Q: What does r²SCAN+rVV10 give for C10H16BrCuN4S2 (C2/c)?
A: The formation enthalpy is -0.11 eV atom⁻¹.

Q: What does r2SCAN give for SrYO(BO3) (Pnma) (at 600 kelvin)?
A: The median heat-carrier MFP is 8.2 nm, the median vg (heat carriers) is 2.6 km s⁻¹ and the median τ of heat-carrying phonons is 2.6 ps.

Q: What does r²SCAN and r²SCAN+rVV10 give for Ca2Bi10O17 (P1) (remark: signs depend on the cell's orientation)?
A: The electro-optic coefficient r42 is -0.38 pm/V, the electro-optic coefficient r51 is -0.32 pm/V, the electro-optic coefficient r61 is 0.31 pm/V, the electro-optic coefficient r43 is 0.23 pm/V, the electro-optic coefficient r22 is 0.07 pm/V and the electro-optic coefficient r53 is 0.00 pm/V.

Task: estimate the r²SCAN+rVV10 with HSE06 band edges result for a calcium-on-silver antisite defect in CaAgSbTe3 (P2_1/m) (remark: further charges may be stable).
Answer: no. of unpaired electrons for defect charge +1 0.00 and no. of unpaired electrons for defect charge 0 1

Q: What does r²SCAN and HSE06 give for Pb2GdAl3O8 (Pn-3m)?
A: The low-frequency dielectric constant is 15.8.

Task: estimate the r2SCAN result for ZrPt8 (I4/mmm).
Answer: volume 15.7 Å³/atom

Task: estimate the r2SCAN result for Ca4Au5Ge3(001) surface (Cm).
Answer: surface formation energy 0.70 J/m²

Q: What does r²SCAN+rVV10 with HSE06 band edges give for ZrGeO4(001) (I4_1/a) on a SrSe(100) (Fm-3m) substrate?
A: The valence band offset of ZrGeO4 with respect to SrSe is -3.14 eV and the conduction band offset of ZrGeO4 with respect to SrSe is -0.25 eV.

Task: estimate the HSE06 result for LaPdAs (Cmcm) (remark: doubtful: it includes the strain energy of another functional's geometry).
Answer: formation enthalpy -1.51 eV atom⁻¹

Task: estimate the r2SCAN result for RbErO2 (R-3m) (at 600 kelvin).
Answer: lattice thermal conductivity 3.9 W/m-K, lattice thermal conductivity without isotope scattering 3.9 W/m-K, polycrystalline lattice thermal conductivity (100 nm grain size) 3.3 W/m-K, lattice component of thermal diffusivity 1.6 mm²/s, isochoric volumetric heat capacity 2.41 MJ/(m³ K) and heat-capacity-weighted anharmonic phonon linewidth as a percentage of frequency 4.1

Q: What does r²SCAN+rVV10 give for rhombohedral Ca3SiO5 (R3m)?
A: The formation enthalpy is -3.30 eV atom⁻¹.
In experiments on Ca3SiO5 (R3m), the formation enthalpy is -2929 kJ/mol (hatrurite, 298 K).

Task: estimate the r²SCAN+rVV10 with HSE06 band edges result for LiF(100) (Fm-3m) on a CaCrO4(101) (I4_1/amd) substrate.
Answer: valence band offset of LiF with respect to CaCrO4 -2.49 eV and conduction band offset of LiF with respect to CaCrO4 5.79 eV

Task: estimate the LDA result for wurtzite CdSe (P6_3mc) (+2% biaxial strain parallel to (10-10), zero out-of-plane strain).
Answer: min. optical phonon freq. at Γ (imag. as negative) 36.82 1/cm

Q: What does r2SCAN give for LaPt4GaAl2 (R-3m)?
A: The size of the Ga NMR quadrupolar coupling CQ is 3.02 MHz, the highest zero-field quadrupole resonance frequency of the Ga nuclei is 1.51 MHz, the main component Vzz of the EFG tensor at Al is 2.45 ×10²¹ V/m², the electric field gradient asymmetry η at the aluminum nucleus is 0.00, the size of the Al NMR quadrupolar coupling CQ is 8.68 MHz and the highest zero-field quadrupole resonance frequency of the Al nuclei is 2.60 MHz.

Task: estimate the PBEsol result for KLi2IrH6 (P-3m1) (remark: doubtful: two programs disagree under PBEsol).
Answer: harmonic average of the effective mass of holes over crystal directions 1.401 m_0

Task: estimate the PBEsol result for Al5P2AsSb2 (I-4m2).
Answer: electron effective mass 0.30 m_0

Q: What does r²SCAN+DMFT at 600 K with a fixed double counting give for Mn4Fe2Ga3 (P-3m1)?
A: The proportion of states on the magnetic ions at the poorer edge of the DMFT band gap, defined as 0 if the gap is absent or set by a broad band is 0.00 % and the mean long-time local moment on iron in dynamical mean-field theory is 1.97 μ_B.

Q: What does r2SCAN give for Y3Rh7Cu2 (R-3m)?
A: The small-sphere absorption in water over the 400–700 nm range is 14 μm²/μm³ and the small-sphere absorption in water over the 700–1350 nm range is 3.2 μm²/μm³.

Q: What does r2SCAN give for CaYCu2 (Amm2)?
A: The real permittivity ε′ at 633 nm is -11 and the ε2 at 633 nm is 8.9.

Task: estimate the r²SCAN+rVV10 result for C13H11ClN2O7 (P-1).
Answer: energy offset between the first and second valence bands 0.00 eV

Q: What does r²SCAN+rVV10 give for Ca3BiAs (Pmmn)?
A: The averaged Ca self-IFC is 66 N/m, the averaged Bi self-IFC is 72 N/m and the averaged As self-IFC is 91 N/m.

Q: What does vdW-DF3-opt2 give for ordered Mg0.25Zn0.75Se (P-43m)?
A: The bulk modulus B is 58 GPa.

Q: What does MACE-MPA-0+D3(BJ) (machine-learned potential) give for NaGaSTe (Cc) (remark: doubtful: it relaxed to a cell whose proportions differ from the given one's by over 8%)?
A: The volume is 26.3 Å³/atom.

Q: What does r²SCAN with HSE06 band edges give for Al on Ge's site in Ge(SO3)2 (P21/c) (in the growth that favours it most) (remark: further charges may be stable)?
A: The energy of defect formation with the Fermi level at the gap centre is 1.02 eV.